Computed values

EuMgF4 (space group Cmcm) was studied in DFT-r2SCAN, where its B/G equals 1.73, its longitudinal sound velocity equals 4.37 km/s, its S-wave velocity VS equals 2.50 km/s, its average speed of sound equals 2.77 km/s, its characteristic Debye temperature Θ equals 348 K and its minimum lattice thermal conductivity equals 0.92 W/mK. Within DFT-PBEsol, MgZn2S3 (space group Cmc21) is found to have a total (electronic + ionic) dielectric constant of 8.1. BaTe2O6 (space group Cmcm) was studied in DFT-r2SCAN, where its root-mean-square displacement of barium atoms along a at 298 K equals 0.121 Å, its rms vibrational amplitude of Ba in the b direction at 298 K equals 0.102 Å, its rms thermal displacement of Ba atoms parallel to c at 298 K equals 0.140 Å, its root-mean-square displacement of tellurium atoms along a at 298 K equals 0.067 Å, its rms vibrational amplitude of Te in the b direction at 298 K equals 0.076 Å and its rms thermal displacement of Te atoms parallel to c at 298 K equals 0.066 Å. La3YO (space group Pm-3m) was studied in DFT-HSE06, where its GH equals 27.75 GPa, its polycrystalline Young's modulus (Hill) equals 70.86 GPa, its elastic stiffness c11 equals 75.73 GPa, its elastic stiffness c12 equals 41.42 GPa, its elastic stiffness c44 equals 38.31 GPa and its VRH Poisson's ratio equals 0.277. Na on Zn's site next to a vacancy of Zn in wurtzite ZnO (space group P63mc) was studied in PBE0 (remark: the host may rearrange around Na_Zn–v_Zn(0)), where its metastable (0/-) thermodynamic transition level above the valence band edge equals 1.60 eV. Within r2SCAN+rVV10 with HSE06 band edges, the tetragonal Pt2Si(112)/tetragonal SnO2(100) interface (remark: this method failed a lab check: a barrier's change between two metals on one substrate) is found to have a barrier height ΦBn of 0.04 eV and a barrier height ΦBp of 2.82 eV. MgCd2OsO6 (space group P21/c) was studied in DFT-r2SCAN, where its energy above the convex hull equals 0.0 meV per atom, its cohesive energy of the solid equals 4.46 eV/atom, its density equals 7.86 g/cm3 and its formation energy with SOC equals -1.560 eV/atom. Within DFT-r2SCAN, Ru6Al5Si (space group Cmmm) is found to have an elastic shear modulus of 124 GPa, a modulus of elasticity of 315 GPa, a Poisson's coefficient ν of 0.27, a density of 8.15 g/cm3, a bulk modulus of elasticity of 232 GPa and an elastic anisotropy (universal index) of 0.05. Mobile electrons in gamma-yttrium pyrosilicate was studied in r2SCAN+SOC, where its max. power factor/τ (T = 300 K) equals 3.0 ×10¹⁰ W/(m K² s) and its max. power factor/τ (T = 600 K) equals 8.2 ×10¹⁰ W/(m K² s). Within diffusion Monte Carlo on cohesion (with LDA's fixed nodes), Sb2TeSe2 (space group R3m) is found to have a diffusion Monte Carlo cohesive energy of 2.806 eV/atom. K3CaHP2O8 (space group C2/m) was studied in DFT-r2SCAN, where its rate of change of the band gap with pressure equals 111 meV/GPa, its calculated dE_g/d ln V equals -6.29 eV, its calculated volume deformation potential of the minimum direct band gap equals -6.29 eV and its bulk modulus of elasticity equals 56.8 GPa. Ba3Ho2Cu2PtO10 (space group C2/m) was studied in DFT-r2SCAN, where its 44 component of the elastic stiffness tensor in Voigt notation equals 54.2 GPa, its 55 component of the elastic stiffness tensor in Voigt notation equals 64.1 GPa, its 66 component of the elastic stiffness tensor in Voigt notation equals 43.1 GPa, its 15 component of the elastic stiffness tensor in Voigt notation equals -24.0 GPa, its 25 component of the elastic stiffness tensor in Voigt notation equals 2.8 GPa and its 35 component of the elastic stiffness tensor in Voigt notation equals -3.5 GPa. Within r2SCAN+rVV10, a-Si0.61B0.21P0.18O1.98 (remark: a learned potential made the glass) is found to have a density of 2.202 g/cm3, a modulus of elasticity of 51.073 GPa, a mean cationic coordination number ⟨CN⟩ of 3.826, an average bond length of 1.565 Å and a formation energy per atom (E_form) of -2.740 eV/atom. MgIn2GeN4 (space group I-42m) was studied in DFT-r2SCAN, where its VB1–VB2 splitting equals 0.00 eV. Within DFT-r2SCAN, the FeCoP (001) surface (space group Pnma) is found to have a workfunction of 4.48 eV. Within DFT-r2SCAN, Ag3RuF6 (space group P21/c) is found to have a cell volume per atom of 14.1 Å3/atom. the FeCo8Ni3 (10-10) surface (space group P-31m) (3.7 Å thick) was studied in DFT-HSE06, where its calculated energy band gap equals 0.00 eV. Ta3In (space group Pm-3n) (under 6 GPa pressure) was studied in DFT-HSE06 (remark: doubtful), where its min. optical phonon freq. at Γ (imag. as negative) equals -56.77 cm⁻¹. Tl3Tb2HoTe6 (space group C2/m) was studied in r2SCAN+rVV10, where its electron effective mass along the a axis equals 0.38 m_0, its electron effective mass along the b axis equals 0.40 m_0 and its electron effective mass perpendicular to the ab plane equals 5.0 m_0. Within DFT-r2SCAN, Pb2SnO4 (space group P42/mbc) (at 300 K) is found to have a cubic anharmonic force as a percentage of the harmonic force at classical thermal displacements of 17, a percentage of the inverse lifetime of heat-carrying phonons due to four-phonon collisions of 14 and a wave-like tunneling share of κL in percent of 10. Within r2SCAN+U, Cs2UBr2F4 (space group Immm) is found to have an energy above the convex hull of 127 meV per atom and a density of 4.57 g/cm3. the wolframite indium niobate (11-1) surface was studied in DFT-r2SCAN, where its surface energy σ equals 0.99 J m-2. Na3Nd2PmTe6 (space group C2/m) was studied in r2SCAN+rVV10, where its density of states effective mass for electrons equals 1.1 m_0, its effective DOS Nc (T = 300 K) equals 3e+19 per cm³, its energy difference between the first and second conduction bands equals 0.29 eV, its hole mass equals 0.64 m_0, its valence band DOS mass equals 1.2 m_0 and its VB effective density of states at 300 K equals 3.2e+19 per cm³. Within DFT-r2SCAN, AgIn2F7 (space group R-3m) is found to have an electronic contribution to the dielectric constant of 2.66, an ionic dielectric constant of 6.62, a n of 1.63, an optical birefringence of 0.000, a below-bandgap Fresnel reflectance of 0.058 and a high-frequency polarizability α∞ of 11.3 Å³ per formula unit.